Simulation summary

## tetragonal BiNi₂Th₂ (space group P4/mbm)
r2SCAN meta-GGA results
total magnetic moment: 0.00 μB/formula unit

## monoclinic EuB₂O₄ (space group C2/c)
r2SCAN meta-GGA results
remark: the magnetic order is undecided
total spin moment per formula unit: 7.0 μB

## monoclinic Pt₈Co₂Mn (space group C2/m)
GGA-PBEsol results
total spin moment per formula unit: 9.27 μB

## RbKVSb (space group Pbcm)
GGA-PBE results
net moment per formula unit: 0.00 μB

## SrEuU2O8 (space group R-3m)
r2SCAN meta-GGA results
remark: the magnetic order is undecided
total magnetic moment per formula unit: 7.00 μB

## tetragonal GaAlMn₂ (space group P4/mmm)
r2SCAN meta-GGA results
remark: other calculations of this phase find no net moment
total moment μ_tot: 5.51 μB per formula unit

## orthorhombic CrBeRbTe₃ (space group Cmcm)
r²SCAN+rVV10 results
magnetic moment: 3.01 μB/formula unit

## tetragonal Mn₂BaP₂ (space group I4/mmm)
optB86b-vdW results
total magnetic moment: 2.87 μB per formula unit

## tetragonal VRuHfSi₂ (space group I4̄m2)
DFT-LDA results
net moment per formula unit: 0.00 μB

## orthorhombic PtCr₃B₃ (space group Cmcm)
r2SCAN meta-GGA results
magnetic moment: 0.00 μB/formula unit

## Mn2CoAl (space group F-43m)
HLE17 results
magnetic moment: 8.29 μB per formula unit

## monoclinic Pu₂ScLi₃Te₆ (space group C2/m)
r²SCAN+rVV10 results
magnetic moment: 0.00 μB/formula unit

## orthorhombic FeSN (space group Pmn2₁)
GGA-PBEsol results
remark: another spin order may be lower
magnetic moment: 0.79 μB per formula unit

## tetragonal Ca₇Sb₃O₂ (space group I4/mmm)
r²SCAN+rVV10 results
net magnetic moment: 0.00 μB/formula unit

## tetragonal Ta₄N₅ (space group I4/m)
r2SCAN meta-GGA results
total moment μ_tot: 0.00 μB per formula unit

## HfZr2Bi3 (space group Cmcm)
r2SCAN meta-GGA results
net moment per formula unit: 0.00 μB

## orthorhombic Li₂SiO₃ (space group Cmc2₁)
r2SCAN meta-GGA results
total magnetic moment per formula unit: 0.00 μB

## MnNiSb2 (space group P-3m1)
TASK results
remark: not the ground state
total spin moment per formula unit: 4.44 μB

## cubic Ga₁₅ScN₁₆ (space group I4̄3m)
HSE06 hybrid DFT results
total magnetic moment: 0.00 μB/formula unit

## tetragonal Co₅MnAs (space group P4/mmm)
GGA-PBEsol results
remark: doubtful: the cells may be in different spin or electronic states, so their differences needn't come from the stated change
magnetic moment per formula unit: 0.50 μB

## stannite CdCu₂SiTe₄ (space group I4̄2m)
HSE06 hybrid DFT results
total magnetic moment: 0.00 μB/formula unit

## MnAuNbS4 (space group P3m1)
r²SCAN+rVV10 results
magnetic moment: 0.00 μB per formula unit

## ScCrF5 (space group Imma)
r²SCAN+U results
remark: the magnetic order is undecided
magnetic moment: 4.00 μB/formula unit

## RbKOsF6 (space group P312)
r2SCAN meta-GGA results
total spin moment: 2.00 μB/formula unit